crystal	space group	case	functional	work function [eV]
Cu7Si	Fm-3m	(111) surface, ending in 4 Cu over Cu3Si	r²SCAN	4.99
NiCoYSi2	No. 119	(101) surface plane, a half-occupied layer of Y termination above Co	r²SCAN	3.34
Co2Y2Mg3	No. 65	(100) surface plane, 7.4 Å film	HSE06	3.42
Zr4GaSi	-	(101) film, about 8 Å thick (on the ordered crystal's own axes), with Cd for the outermost Ga	PBEsol	3.71
HfMnSiH	P4/nmm	(101) surface	r²SCAN	4.41
NiSi3P2	P1	(11-1) surface, ending in 0.5 Si (out of 2 Si) over 2 P	r²SCAN	5.36
Zr3AlN	Cmcm	(110) surface, 12.8 Å film	BEEF-vdW	3.49
Cu4Sc3Si4	No. 71	(001) surface plane, a half-occupied layer of Sc termination above ScSi2	r²SCAN	2.85
WTi2B2	No. 127	(100) surface plane, 12.0 Å film	PBEsol	3.92
VMn2NiP2	Pmc21	(010) surface, ending in Mn over P	r²SCAN	4.33
LaBa8	No. 139	(100) surface plane, 19.0 Å film	WC	0.61
Hf6N5	No. 12	(110) surface plane, 9.1 Å film	r²SCAN	3.60